Computed values

Compound & Space group & Case & Functional & Remark & Result \\
\hline
FeC3O3Se & P-1, triclinic & - & r2SCAN+rVV10 & - & average Bader volume per Fe atom 10.0 Å^3; average Bader volume per C atom 10.3 Å^3; average Bader volume per O atom 19.1 Å^3; average Bader volume per Se atom 31.2 Å^3 \\
Cu2CdSnTeSe3 & Cm, monoclinic & substitutional N impurity at the Se site (NSe), 2a (0.88, 0, 0.77) & r2SCAN+rVV10 with HSE06 band edges & - & acceptor ionization energy (-/0) 0.04 eV; (-/0) charge transition level below the CBM 0.56 eV \\
Ga2SiS & I-42d, tetragonal & Si self-interstitial (Si_i), in the growth limit that most favours this defect & r2SCAN with HSE06 band edges & - & formation energy at the VBM for charge state -2 5.86 eV \\
barium silver bismuth antimonide Ba2Ag2BiSb & P-3m1, trigonal & superlattice with a 2 + 2 repeat & PET-MAD-S 1.6 (machine-learned potential) & - & polycrystalline shear modulus in the Voigt-Reuss-Hill approximation 26.30 GPa; Hill-averaged Young's modulus 63.99 GPa; Poisson's ratio from the Hill-averaged bulk and shear moduli 0.217; aggregate compressional wave velocity VP 3.225 km/s; polycrystalline transverse sound velocity 1.940 km/s; Debye temperature from elastic constants 200.1 K \\
WZ aluminum arsenide & - & Al self-interstitial (Al_i), in the growth limit that most favours this defect & r2SCAN with HSE06 band edges & further charges may be stable & formation energy at the VBM for charge state +3 1.11 eV; formation energy at the VBM for charge state +2 1.07 eV; formation energy at the VBM for charge state +1 1.67 eV; formation energy at the VBM for charge state 0 4.02 eV \\
lanthanum osmium rhodium boride LaOsRhB2 & F222, orthorhombic & - & r2SCAN & - & mean imaginary part of the interband dielectric function from 800 to 2500 nm 20 \\
Sc3AsO7 & C222_1, orthorhombic & - & r2SCAN & - & electron effective mass mn* (density of states) 1.8 m_e; Nc at 300 K 5.9e+19 cm⁻³; gap to the next-higher conduction band 0.44 eV; effective mass of holes 1.5 m_e; hole density-of-states effective mass 1.6 m_e; effective density of states in the valence band at 300 K 5e+19 cm⁻³ \\
silver indium gallium telluride Ag2InGaTe4 & I-4, tetragonal & (101)-oriented surface, Ag-terminated, with Te and Ag beneath, from the bulk band edges & HSE06 & - & surface EA 4.20 eV \\
V2Rh3Cu & Cmmm & - & r2SCAN & - & V 3d electron count per atom (filled states) 3.8; vanadium 3d band centre (filled states only, Fermi level at zero) -2.42 eV; Rh 4d electron count per atom (filled states) 8.3; rhodium 4d band centre (filled states only, Fermi level at zero) -3.21 eV; Cu 3d electron count per atom (filled states) 9.7; copper 3d band centre (filled states only, Fermi level at zero) -3.22 eV \\
ordered Ta0.5Nb0.5W & Pmmm, orthorhombic & +3% equibiaxial strain in (001) & SG4 & - & volume 17.0 Å3/atom \\
Ag2MgGeSe4 & I-4, tetragonal & Se vacancy (VSe) & the study of a defect in DD-RSH-CAM (with r2SCAN+rVV10's lattice and size correction) & - & depth of the defect donor level below the conduction band edge (DD-RSH-CAM functional) 1.59 eV; defect acceptor ionization energy EA − EV from DD-RSH-CAM 2.12 eV; DD-RSH-CAM energy separation between the deepest anion vacancy level and the nearer band edge 0.70 eV \\
AlOCl (aluminum oxide chloride) & Pca2_1, orthorhombic & - & r2SCAN+rVV10 shifted to the HSE06 gap & - & energy at which direct absorption first reaches 1 per micrometre 5.83 eV; calculated onset energy in excess of the band gap Eg 0.21 eV; energy at which direct absorption first reaches 10 per micrometre 7.68 eV; direct-transition absorption coefficient α(589 nm) 0.00 per μm; ideal solar cell efficiency for a 0.5 μm thick absorber with direct absorption only 0.0 % \\
CaTaO2N (calcium tantalum oxynitride) & Pmc2_1, orthorhombic & - & the study of doping limits (r2SCAN+rVV10, against HSE06's band edges) & - & n-type Fermi-level pinning position below the conduction band edge 0.73 eV; p-type doping limit above the VBM 1.83 eV \\
Ag-Pd-Sn compound Ag3Pd3Sn2 & R3m, rhombohedral & - & WC & - & density of states within about 0.2 eV of the Fermi energy 0.339 states/eV per atom \\
magnesium mercury telluride MgHg2Te3 & Cc, monoclinic & - & r2SCAN & - & r2SCAN phonon thermal conductivity in the a direction at 300 K from Boltzmann transport theory 0.53 W/m·K; b-axis lattice thermal conductivity at 300 K from the Boltzmann transport equation with r2SCAN 0.51 W/m·K; r2SCAN BTE lattice thermal conductivity along c at 300 K 0.60 W/m·K; mean free path above which phonons carry half of the heat at 300 K (Boltzmann transport, r²SCAN) 43.5 nm; average lattice thermal conductivity κL at 300 K without isotope scattering (Boltzmann transport equation, r2SCAN) 0.54 W/m·K; relative weight of four-phonon processes in the scattering of heat-conducting phonons at 300 K (r2SCAN Boltzmann transport) 32.0 % \\
vanadium ruthenium arsenide VRuAs & F-43m, cubic & - & LDA & - & volume 15.3 Å3/atom \\